Calculated properties

Compound  Symmetry  System  Theory  Remark  M<sub>tot</sub> per cell [μB]  Largest atomic spin magnetic moment [μB]
KAt  Fm-3m, no. 225  neutral At vacancy, 32-atom supercell  DFT (PBEsol)  doubtful: the moment doesn't fit the electron count, so bands are partly filled on this k-mesh  0.750  0.019
Sc4C3  I-43d  F substituting for C, 1 in 12  DFT (r2SCAN)  doubtful: the moment doesn't fit the electron count, so bands are partly filled on this k-mesh  2.436  0.181